Values from experiment

When CaPd (cP2, Pm-3m, 2 atoms per cell) is measured, the cell volume V is 43.54 Å³, or 21.77 Å³ per atom.